Measured properties

Er by measurement -> Sommerfeld coefficient 10 mJ/(mol K²)